Computed values

Boltzmann equation in r²SCAN run on tetragonal ZnGa₂GeN₄ [I-42m], temperature: 300 finished: isotropic average of the lattice thermal conductivity at 300 K at the r2SCAN level = 88.6 W/(m·K), lowest directional κL at 300 K (r2SCAN, phonon BTE) = 86.91 W/(m·K), max-to-min anisotropy ratio of the phonon thermal conductivity at 300 K from r²SCAN BTE calculations = 1.06, r2SCAN Boltzmann-equation mean phonon linewidth relative to frequency at 300 K = 0.40 %, Wigner coherence term as a fraction of the total lattice thermal conductivity at 300 K (r2SCAN, Boltzmann transport) = 0.00 %
Boltzmann equation in r²SCAN run on SrZn2P2 [P-3m1], temperature: 300 finished: isotropic average of the lattice thermal conductivity at 300 K at the r2SCAN level = 8.2 W/(m·K), lowest directional κL at 300 K (r2SCAN, phonon BTE) = 6.01 W/(m·K), max-to-min anisotropy ratio of the phonon thermal conductivity at 300 K from r²SCAN BTE calculations = 1.54, r2SCAN Boltzmann-equation mean phonon linewidth relative to frequency at 300 K = 2.15 %, Wigner coherence term as a fraction of the total lattice thermal conductivity at 300 K (r2SCAN, Boltzmann transport) = 1.38 %
Boltzmann equation in r²SCAN run on GaGe6As [I-42m], temperature: 300 finished: isotropic average of the lattice thermal conductivity at 300 K at the r2SCAN level = 35.5 W/(m·K), lowest directional κL at 300 K (r2SCAN, phonon BTE) = 33.33 W/(m·K), max-to-min anisotropy ratio of the phonon thermal conductivity at 300 K from r²SCAN BTE calculations = 1.10, r2SCAN Boltzmann-equation mean phonon linewidth relative to frequency at 300 K = 0.48 %, Wigner coherence term as a fraction of the total lattice thermal conductivity at 300 K (r2SCAN, Boltzmann transport) = 1.00 %